First-principles data

DFT-r2SCAN gives rhombohedral KLi2Cu3As2 (R-3m) a volume of the unit cell (hexagonal axes) of 475.2 Å³, a number of atoms in the cell of 24 and a volume per atom of 19.80 Å³.
GFN1-xTB (tight binding) gives 4H-Cu a unit cell volume of 55.93 Å³, a number of atoms in the cell of 4 and a volume per atom of 13.98 Å³.
DFT-r2SCAN gives Cr6Co3NiSi2C2 (Ima2) a volume of the unit cell of 590.2 Å³ and a number of formula units Z of 4.
DFT-r2SCAN gives triclinic Mg4HfSn4GeF30 (P-1) a volume of the conventional unit cell (Z = 1) of 555.6 Å³.
PET-OMat-S (machine-learned potential) gives CsRbTl2Cl6 (F-43m) a conventional cell volume (40 atoms) of 1440 Å³.
SOGGA predicts that Ti3ZrC3 (Cmcm) has a cell volume V (Z = 4) of 333.0 Å³.
PET-OMat-S+D3(BJ) (machine-learned potential) predicts that monoclinic Mg2ZnCl6 (C2/m) has a conventional cell volume (18 atoms) of 392.3 Å³ and a volume per atom of 21.80 Å³.
PBE+U gives orthorhombic Ca3Os2MnO9 (Cmcm) a unit cell volume (60 atoms) of 757.2 Å³ and a volume per atom of 12.62 Å³.
r2SCAN+rVV10 gives rhombohedral AlS (R-3m) a unit cell volume (hexagonal axes) of 261.8 Å³ and a number of atoms in the cell of 12.
DFT-HSE06 gives monoclinic RbCu3S2 (C2/m) a unit-cell volume of 461.0 Å³ and a number of formula units Z of 4.
DFT-r2SCAN predicts that monoclinic Ti2VO5 (C2/c) has a volume of the unit cell of 337.6 Å³ and a number of formula units Z of 4.
DFT-PBEsol predicts that orthorhombic NbRu6Si5 (Cmmm) has a unit cell volume of 309.8 Å³ and a number of atoms in the cell of 24.
DFT-PBEsol gives orthorhombic Mg2LaSc3Zr2O2 (Fmmm) a unit cell volume (Z = 4) of 746.5 Å³.
DFT-r2SCAN predicts that ThCu2Sn2 (P4/nmm) has a cell volume of 207.8 Å³, a number of atoms in the cell of 10 and a volume per atom of 20.78 Å³.
DFT-PBEsol predicts that orthorhombic Zr2GeSiTe8 (Pmmm) has a unit cell volume of 365.6 Å³ and a number of formula units Z of 1.
r2SCAN+rVV10 predicts that monoclinic CdZn2PBr3 (Pm) has a unit cell volume of 188.9 Å³ and a number of formula units Z of 1.
DFT-r2SCAN predicts that triclinic BaGe7P10 (P1) has a volume of the unit cell of 399.4 Å³ and a number of atoms in the cell of 18.
MACE-MPA-0 (machine-learned potential) gives PuRu3B2 (P6/mmm) a unit cell volume (Z = 1) of 80.33 Å³.
DFT-r2SCAN gives trigonal KTaMoO6 (P3) a volume of the conventional unit cell of 140.1 Å³ and a number of atoms in the cell of 9.
DFT-r2SCAN gives Mn3SnC (Pm-3m) a cell volume (5 atoms) of 68.50 Å³.
SevenNet-0 (machine-learned potential) gives GeSi7C8 (P3m1) a cell volume V of 171.4 Å³ and a number of atoms in the cell of 16.
DFT-PBEsol gives rock-salt HfC a volume of the unit cell of 97.77 Å³ and a number of atoms in the cell of 8.
DFT-r2SCAN gives cubic CdAl7 (Fm-3m) a unit cell volume (32 atoms) of 535.3 Å³ and a volume per atom of 16.73 Å³.
DFT-PBEsol gives monoclinic ordered Sc0.8In0.2N (C2/m) a unit cell volume (20 atoms) of 228.4 Å³ and a volume per atom of 11.42 Å³.